Compound  Symmetry  Theory  Remark  Result
orthorhombic SnMn₂YSi  Cmcm  r2SCAN+rVV10  doubtful: the cells may be in different spin or electronic states, so their differences needn't come from the stated change  conventional cell volume (Z = 4) 389.8 Å³
Ge2S3Te  P3m1  rVV10  -  conventional cell volume (6 atoms) 135.5 Å³